trigonal nickel gallium arsenide Ni$_{3}$GaAs$_{3}$ (P3m1) by r2SCAN+rVV10 -> conventional cell volume 1203 Å³, number of formula units Z 11
tetragonal strontium calcium hafnium oxide SrCaHf$_{2}$O$_{6}$ (I-42m) by DFT (r2SCAN) -> unit cell volume 265.6 Å³, number of formula units Z 2, volume per atom 13.28 Å³
trigonal strontium aluminum silicide SrAl$_{2}$Si$_{2}$ (P-3m1) by DFT (r2SCAN) -> unit cell volume (Z = 1) 113.0 Å³
orthorhombic HfNb$_{3}$CN$_{2}$ (Imm2) by r2SCAN+rVV10 -> cell volume V 173.9 Å³, number of atoms in the cell 14